Computed values

compound; symmetry; case; expt.; method; remark; result
Hf5TaC6; C2/m; dilute Sn solute; -; DFT (r2SCAN); "it replaces Ta; with a chemical potential of -1.74 eV for the replaced atom"; heat of solution from its element 3.95 eV
monoclinic Ag2Zn8Al3; P2/m; -; -; DFT (r2SCAN); -; "reflectance (450 nm) 80 %; reflectance (550 nm) 76 %; reflectance (633 nm) 77 %; reflectance (650 nm) 77 %"
monoclinic KSn3Br7; C2/m; -; -; r2SCAN+rVV10; -; electron effective mass 0.42 electron masses
triclinic ZrSeSI2; P-1; -; -; r2SCAN+rVV10; -; volume 31.8 Å³ per atom
orthorhombic ScMnPdPt; Pmmm; -; -; DFT (r2SCAN); -; states at the Fermi level 0.47 per eV per atom
orthorhombic Li6MgSn2; Pnnm; -; -; DFT (r2SCAN); -; formation energy -0.37 eV per atom
NaFe(SO4)2; C2/m; -; -; r2SCAN+U; -; calculated band gap 2.41 eV
double perovskite Ba2ScSbO6; -; F(O) center; -; hybrid DFT (HSE06); -; "transition level above valence band (+1/-1) 3.91 eV; transition level below conduction band (+1/-1) 1.44 eV"
orthorhombic Ti5Ir6In; Cmmm; -; -; DFT (r2SCAN); -; "permittivity at 633 nm (ε1) 16; permittivity at 633 nm (ε2) 29"
Pt5Sn; C2/m; -; -; DFT (r2SCAN); -; "mean Bader basin volume (Pt) 16.5 Å³; mean Bader basin volume (Sn) 13.3 Å³"
rhombohedral Na2AgBiBr6; R3; -; -; r2SCAN+rVV10; -; "electron mass (in the ab plane) 1.1 m_e; electron mass (along c) 0.55 m_e"
monoclinic LiInP2O7; P2_1; -; density = 3.58 g/cm³ (monoclinic, calculated from lattice parameters); DFT (r2SCAN); -; "energy above hull 0.0 meV/atom; cohesive energy 5.15 eV/atom; density 3.53 g/cm³"